Within r2SCAN meta-GGA, Ge2 Mn1 Te4 in R-3m, no. 166 (remark: the magnetic order is undecided) is found to have a maximum magnetic moment on an individual atom of 3.93 μB, a magnetisation μ_0M of 0.00 T, an abs(P(E_F)) of 0.00 % and a magnetic energy difference ΔE = E_other − E_FM (lowest-energy other order) of -7 meV per magnetic atom.
Within r2SCAN meta-GGA, Hf1 Rh1 Zn2 in Cmm2, no. 35 (remark: doubtful: two programs disagree under PBEsol) is found to have a unit cell dimension a of 4.463 angstrom, a unit-cell parameter b of 4.461 angstrom and a c lattice constant of 6.331 angstrom.
A neutral vacant Ba site (Va_Ba) in Ag2 Ba1 Ga1 Ge1 in P4/nmm, no. 129 (30 atoms per supercell) was studied in HSE06 hybrid DFT, where its density of states N(E) averaged over approximately E_F ± 0.4 eV equals 0.460 states/eV per atom.
Hf5 N4 in I4/m, no. 87 was studied in r2SCAN meta-GGA, where its EFG V_zz (N) equals -0.70 ×10²¹ V/m², its electric field gradient asymmetry η at the nitrogen nucleus equals 0.73, its absolute value of eQV_zz/h at the nitrogen nucleus equals 0.345 MHz and its highest nuclear quadrupole resonance frequency of nitrogen equals 0.322 MHz.
FeNiP in P-62m (+3.6% shear strain between [11-20] and [0001]) was studied in DFT-LDA, where its net magnetization equals 0.40 μ_B/atom.
Mn3 Nb5 in P4/mmm, no. 123 was studied in PET-OMat-S (machine-learned potential), where its V/N equals 15.5 A^3/atom.
KCmTe2 in R-3m was studied in r²SCAN+rVV10, where its energy separation to the next valence band of the same spin equals 0.00 eV.
Within r2SCAN meta-GGA, Co7Al3 in P4/mmm (remark: the magnetic order is undecided) is found to have a maximum magnetic moment on an individual atom of 2.09 μB, a magnetisation μ_0M of 0.91 T, an abs(P(E_F)) of 53 % and a magnetic energy difference ΔE = E_other − E_FM (lowest-energy other order) of 1 meV per magnetic atom.
F5 Ir1 K1 in C2/c, no. 15 was studied in HSE06 hybrid DFT, where its magnitude of the largest Ir magnetic moment within atomic spheres equals 0.52 μB.
Eu(BH4)2 in Pbcn was studied in r²SCAN shifted to the HSE06 gap, where its refractive index along the a axis at 589 nm equals 1.72, its real part of the refractive index for E ∥ b at 589 nm equals 1.75 and its index of refraction along c at a wavelength of 589 nm equals 1.75.
Within r2SCAN meta-GGA, VNiSi in C2/m (on the lattice of TaNiSi) is found to have a resistivity ρ at 300 K of 70.4 uOhm cm.
W substituting for Ca in CaCd2 in P63/mmc (1 in 12) was studied in optB88-vdW (remark: doubtful: it includes the strain energy of another functional's geometry), where its energy of substitution equals 5.09 eV.
Ba1 S5 Sr4 in Immm, no. 71 (evaluated at temperature T = 300 K) was studied in r²SCAN+rVV10, where its phonon frequency below which 50% of the heat is carried equals 49 cm^-1 and its phonon frequency below which 90% of the heat is carried equals 127 cm^-1.
Within r2SCAN meta-GGA, In1 Se8 Ti4 in F-43m, no. 216 is found to have a selenium 4p band centre (filled states only, valence band top at zero) of -3.23 eV.
A vacant O site next to a vacant Zr site (Va_O–Va_Zr) in Hf1 O4 Zr1 in Pc, no. 7 (ordered alloy structure) was studied in HSE06 hybrid DFT (remark: the host may rearrange around v_O–v_Zr(+2); a lower state of v_O–v_Zr(+2) may be missing), where its spin magnetic moment in the +2 charge state equals 0 μB.
Hole carriers in Ca1 O8 Sn1 V2 in C2/m, no. 12 was studied in HSE06 with spin–orbit coupling, where its thermopower at 600 K for a doping level of 1e+18 cm⁻³ equals 714 μV/K, its thermopower at 600 K for a doping level of 1e+19 cm⁻³ equals 516 μV/K, its thermopower at 600 K for a doping level of 1e+20 cm⁻³ equals 321 μV/K and its thermopower at 600 K for a doping level of 1e+21 cm⁻³ equals 148 μV/K.